r2SCAN meta-GGA predicts that a neutral vacancy on the iridium sublattice (V(Ir)) in NiAs-type IrSb (Ir-rich chemical potentials) has a unrelaxed formation energy of 0.10 eV and a change of net moment of 0.0 μB. r2SCAN meta-GGA gives a neutral vacancy on the platinum sublattice (V(Pt)) in L12 SnPt3 [Pm-3m] (Pt-rich chemical potentials) a unrelaxed formation energy of 0.86 eV and a change of net moment of 0.0 μB. r2SCAN+rVV10 gives a neutral vacancy on the phosphorus sublattice (V(P)) in CuPt-ordered In2AsP [R3m] (P-rich chemical potentials) a unrelaxed formation energy of 3.05 eV and a change of net moment of 0.9 μB. r2SCAN+rVV10 gives a neutral vacancy on the antimony sublattice (V(Sb)) in trigonal GST-147 (Wyckoff position 2d (1/3, 2/3, 0.15), Sb-rich conditions) a unrelaxed formation energy of 1.05 eV. r2SCAN meta-GGA gives a neutral vacancy on the carbon sublattice (V(C)) in Al7C3N3 [P63mc] (Wyckoff 2a, (x, y, z) = (0, 0, 0.06), C-rich chemical potentials) a unrelaxed formation energy of 1.81 eV. r2SCAN meta-GGA predicts that a neutral Rh vacancy in Y2Rh3Sn5 [Cmc21] (site 4a at 0 0.11 0.74, Rh-rich) has a unrelaxed formation energy of 1.81 eV and a change of net moment of 0.0 μB. r2SCAN meta-GGA predicts that a neutral vacancy on the silicon sublattice (V(Si)) in Ni2Ta3Si [Fd-3m] (Si-rich chemical potentials) has a unrelaxed formation energy of 4.23 eV and a change of net moment of 0.0 μB. r2SCAN meta-GGA gives a neutral vacancy on the nickel sublattice (V(Ni)) in Ni20Sc3B6 [Fm-3m] (Wyckoff site 48h, x = 0, y = 0.17, z = 0.17, nickel-rich growth) a unrelaxed formation energy of 1.64 eV and a change of net moment of 0.0 μB. r2SCAN meta-GGA gives a neutral Sb vacancy in Tm5Si2Sb2 [Cmce] (Sb-rich) a unrelaxed formation energy of 4.01 eV. r2SCAN meta-GGA gives a neutral vacancy on the tungsten sublattice (V(W)) in W3Ti [P4/mmm] (lattice site 2e, (x, y, z) = (0, 0.5, 0.5), at the W-rich chemical potential) a unrelaxed formation energy of 3.44 eV and a change of net moment of 0.0 μB. r2SCAN meta-GGA gives a neutral Zn vacancy in Ag2ZnSiS4 [Pc] (Zn-rich) a unrelaxed formation energy of 3.92 eV. r2SCAN meta-GGA predicts that a neutral vacancy on the tin sublattice (V(Sn)) in Sn5Ba3 [Cmcm] (4c site (0, 0.55, 0.25), under Sn-rich conditions) has a unrelaxed formation energy of 1.02 eV. r2SCAN meta-GGA gives a neutral Rh vacancy in Ba8Rh2Au3 [C2/m] (Rh-rich) a unrelaxed formation energy of 0.60 eV and a change of net moment of 0.3 μB. r2SCAN+rVV10 predicts that a neutral vacancy on the selenium sublattice (V(Se)) in telluronevskite (Bi3TeSe2) [P-3m1] (Wyckoff position 2d (1/3, 2/3, 0.06), Se-rich conditions) has a unrelaxed formation energy of 1.99 eV. r2SCAN meta-GGA gives a neutral vacancy on the silicon sublattice (V(Si)) in Sc7SiS5 [Cmcm] (Si-rich chemical potentials) a unrelaxed formation energy of 3.07 eV. r2SCAN meta-GGA gives a neutral vacancy on the nitrogen sublattice (V(N)) in beta-germanium nitride [P63/m] (Wyckoff site 6h, x = 0.33, y = 0.3, z = 0.25, nitrogen-rich growth) a unrelaxed formation energy of 3.48 eV and a change of net moment of 1 μB. r2SCAN meta-GGA predicts that a neutral vacancy on the yttrium sublattice (V(Y)) in In9Y5Li2 [P4/nmm] (2c site (0.25, 0.25, 0.67), under Y-rich conditions) has a unrelaxed formation energy of 2.38 eV. r2SCAN meta-GGA predicts that a neutral Ti vacancy in Co2TiSi [Fm-3m] (Ti-rich) has a unrelaxed formation energy of 3.57 eV and a change of net moment of -4 μB. r2SCAN+rVV10 gives a neutral vacancy on the oxygen sublattice (V(O)) in anti-Ruddlesden–Popper Ba4As2O [I4/mmm] (O-rich chemical potentials) a unrelaxed formation energy of 6.28 eV. r2SCAN meta-GGA predicts that a neutral vacancy on the boron sublattice (V(B)) in Mn5SiB2 [I4/mcm] (B-rich chemical potentials) has a unrelaxed formation energy of 2.21 eV and a change of net moment of -0.3 μB. r2SCAN+rVV10 gives a neutral vacancy on the niobium sublattice (V(Nb)) in NbK6As3O [P213] (Nb-rich chemical potentials) (remark: ends as As on Nb's site beside a vacancy of As) a unrelaxed formation energy of 9.17 eV and a change of net moment of 1 μB. r2SCAN meta-GGA predicts that a neutral O vacancy in BaSr3Ti4O12 [P4/mmm] (site 2h at 0.5 0.5 0.25, O-rich) has a unrelaxed formation energy of 6.40 eV and a change of net moment of 0.0 μB. r2SCAN meta-GGA predicts that a neutral vacancy on the boron sublattice (V(B)) in BaBiO4B [Pnma] (B-rich chemical potentials) has a unrelaxed formation energy of 10.86 eV and a change of net moment of 1 μB. r2SCAN meta-GGA predicts that a neutral vacancy on the boron sublattice (V(B)) in lanthanum nickel borocarbide (LaNi2B2C) [I4/mmm] (B-rich chemical potentials) has a unrelaxed formation energy of 2.96 eV and a change of net moment of 0.0 μB. r2SCAN meta-GGA gives a neutral vacancy on the gallium sublattice (V(Ga)) in Heusler GaFeCo2 (Ga-rich chemical potentials) (remark: ends as Co on Ga's site beside a vacancy of Co) a unrelaxed formation energy of 3.69 eV and a change of net moment of 3 μB. r2SCAN meta-GGA predicts that a neutral Se vacancy in Y4MnOSe6 [P63mc] (site 6c at 0.13 0.87 0.06, Se-rich) has a unrelaxed formation energy of 4.02 eV and a change of net moment of 0.0 μB. r2SCAN meta-GGA predicts that a neutral vacancy on the manganese sublattice (V(Mn)) in RuMn2Si [F-43m] (Wyckoff 4a, (x, y, z) = (0, 0, 0), Mn-rich chemical potentials) has a unrelaxed formation energy of 1.04 eV and a change of net moment of 3.3 μB. r2SCAN meta-GGA predicts that a neutral Sr vacancy in Sr5Al9 [R-3m] (site 3a at 0 0 0, Sr-rich) has a unrelaxed formation energy of 2.13 eV. r2SCAN+rVV10 gives a neutral vacancy on the indium sublattice (V(In)) in CuAu-ordered GaInSb2 (In-rich chemical potentials) a unrelaxed formation energy of 3.09 eV. r2SCAN meta-GGA gives a neutral vacancy on the scandium sublattice (V(Sc)) in L12 scandium trialuminide (Sc-rich chemical potentials) a unrelaxed formation energy of 2.69 eV and a change of net moment of 0.0 μB. r2SCAN meta-GGA gives a neutral vacancy on the sulfur sublattice (V(S)) in In2ZnCu2S5 [Cm] (Wyckoff 2a, (x, y, z) = (0.7, 0, 0.98), S-rich chemical potentials) a unrelaxed formation energy of 3.42 eV and a change of net moment of 0.0 μB. r2SCAN meta-GGA gives a neutral vacancy on the scandium sublattice (V(Sc)) in Y3Sc2Al3O12 garnet (Sc-rich chemical potentials) a unrelaxed formation energy of 16.12 eV.